Computed values

We ran MACE-MPA-0+D3(BJ) (machine-learned potential) on hexagonal aluminum monoxycarbide [P6̄m2] and found that its unit cell volume is 43.10 Å³ and its number of atoms in the cell is 4.
When tetragonal TiMo₆Ru [P4/mmm] is calculated with r²SCAN, the unit cell volume is 123.9 Å³, the number of formula units Z is 1 and the volume per atom is 15.49 Å³.
When tetragonal GdAu₂Si₂ [I4/mmm] is calculated with PET-OMat-S (machine-learned potential), the unit cell volume (10 atoms) is 189.7 Å³.
We ran SevenNet-0 (machine-learned potential) on monoclinic La₅NO₂Se₄ [C2/m] and found that its unit cell volume (Z = 4) is 1151 Å³.
When cubic Sr₂NdRuO₆ [Fm3̄m] is calculated with SOGGA11 (remark: doubtful), the unit cell volume is 568.5 Å³ and the number of formula units Z is 4.
When monoclinic BaSr₃Cu₄O₈ [Cm] is calculated with MACE-MPA-0 (machine-learned potential), the unit cell volume is 492.1 Å³, the number of atoms in the cell is 32 and the volume per atom is 15.38 Å³.
When cubic TiTaCrIr [F4̄3m] is calculated with r²SCAN, the unit cell volume is 236.8 Å³ and the number of atoms in the cell is 16.
When orthorhombic W₄CoNiB₄ [Pmmm] is calculated with r²SCAN, the unit cell volume is 102.0 Å³ and the number of atoms in the cell is 10.
When Bi2Mn2O7 [Fd-3m] is calculated with r2SCAN+U, the unit cell volume (88 atoms) is 1045 Å³.
When β-tin [I4₁/amd] is calculated with PBEsol, the unit cell volume (4 atoms) is 107.4 Å³.
When rhombohedral Ba₄PdO₆ [R3̄c] is calculated with r²SCAN, the unit cell volume (hexagonal axes, Z = 6) is 1151 Å³ and the volume per atom is 17.44 Å³.
We ran r²SCAN on InMo3N5 [Cmcm] and found that its unit cell volume (Z = 4) is 382.3 Å³.
When Ca6Mg2CN [P4/mmm] is calculated with optPBE-vdW, the unit cell volume (Z = 1) is 263.0 Å³ and the volume per atom is 26.30 Å³.
When C14H10BrN3 [Cc] is calculated with r2SCAN+rVV10, the unit cell volume is 1202 Å³ and the number of atoms in the cell is 112.
We ran r2SCAN+rVV10 on hexagonal Th₅Bi₃ [P6₃/mcm] and found that its unit cell volume is 508.2 Å³, its number of atoms in the cell is 16 and its volume per atom is 31.76 Å³.
We ran HSE06 on rhombohedral ZrRuSi₂ [R3̄m] and found that its unit cell volume (hexagonal axes) is 186.3 Å³ and its number of formula units Z is 3.
We ran SevenNet-l3i5 (machine-learned potential) on orthorhombic Li₂GaAlO₄ [C222₁] and found that its unit cell volume is 359.3 Å³ and its number of atoms in the cell is 32.
We ran HSE06+D3(BJ) on monoclinic XeC₂O₄F₂ [C2/m] and found that its unit cell volume is 328.4 Å³ and its number of atoms in the cell is 18.
We ran r²SCAN on 2H-aluminum nitride and found that its unit cell volume (4 atoms) is 41.54 Å³.
When monoclinic Au₃CoNi₂O₆ [C2/m] is calculated with HISS (remark: not the ground state; doubtful), the unit cell volume is 269.9 Å³ and the number of formula units Z is 2.
We ran WC on rock-salt tin arsenide [Fm3̄m] and found that its unit cell volume is 186.1 Å³, its number of atoms in the cell is 8 and its volume per atom is 23.26 Å³.
When tetragonal FeBe₃Cd₄Sn₈P₁₆ [I4̄] is calculated with r²SCAN, the unit cell volume is 1463 Å³ and the number of formula units Z is 2.
When tetragonal ScGa₂YN₄ [P4̄2m] is calculated with PET-MAD-S 1.6 (machine-learned potential), the unit cell volume is 109.8 Å³, the number of atoms in the cell is 8 and the volume per atom is 13.73 Å³.
We ran MACE-MPA-0 (machine-learned potential) on rhombohedral GeSi₃C [R3m] and found that its unit cell volume (hexagonal axes, 30 atoms) is 501.1 Å³.